| crystal | symmetry | case | functional | remark | result |
|---|---|---|---|---|---|
| ordered Hf0.5Ti1.5Nb | C2/m, no. 12 | - | DFT-r2SCAN | - | Hf 5d orbital occupancy per atom 3.1; occupied Hf 5d band centre relative to E_F -1.54 eV; Ti 3d orbital occupancy per atom 2.8; occupied Ti 3d band centre relative to E_F -1.16 eV; Nb 4d orbital occupancy per atom 4.5; occupied Nb 4d band centre relative to E_F -1.52 eV |
| Na2CN2 | C2/m | - | DFT-r2SCAN | - | average QTAIM charge of Na 0.87 e; average QTAIM charge of C 1.60 e; average QTAIM charge of N -1.67 e |
| CoGe | Pnma, no. 62 | - | DFT-r2SCAN | without LO-TO splitting | highest-frequency Γ mode without LO–TO splitting 301 cm⁻¹ |
| MoNi5 | P-62m | - | r²SCAN with spin–orbit coupling | - | magnetic anisotropy energy density -0.22 MJ/m³; magnetocrystalline anisotropy energy -0.030 meV per magnetic atom; spin magnetization 0.13 T |
| Sc2AsP | P63/mmc | - | DFT-r2SCAN | - | CIE L* 69; CIE a* 0.00; b* -3; chroma in the CIE L*a*b* colour space 3 |
| ordered Mg0.5Zn0.5O | R-3m, no. 166 | Mg vacancy (V_Mg), in the growth environment that most promotes this defect | r²SCAN with HSE06 band edges | - | ΔE_f(q = +2) with the Fermi energy at the VBM 3.18 eV; ΔE_f(q = -1) with the Fermi energy at the VBM 4.36 eV; ΔE_f(q = -2) with the Fermi energy at the VBM 5.73 eV |
| GdCuOSe | P4/nmm, no. 129 | - | AM05+U | - | net magnetic moment μ 1.7 μ_B/atom |
| Ga2Te3 | Cc, no. 9 | antisite Ga on the Te sublattice (Ga_Te), 4a (0.13, 0.42, 0.36) | r²SCAN+rVV10 with HSE06 band edges | further charges may be stable | zero-phonon transition energy for electron capture by the q = +1 defect 0.71 eV; Franck-Condon shift d_FC for capture of an electron by a center of charge +1 0.35 eV; average phonon energy ⟨ħω⟩ for electron trapping at a defect of charge +1 12 meV; lower bound on the HR factor for electron capture at charge +1 29.0; classical activation energy for non-radiative electron capture by a centre of charge +1 0.09 eV; free-to-bound emission peak (radiative electron capture, initial q = +1) 0.36 eV |